Computed values

We ran HSE on IrMgBr₆ in C2/m, #12 and found that its sizes of the largest moments within atomic spheres (Ir) is 0.59 μB. We ran HSE on Li4MnV3O8 in C2/m and found that its sizes of the largest moments within atomic spheres (Mn) is 3.31 μB and its sizes of the largest moments within atomic spheres (V) is 1.52 μB.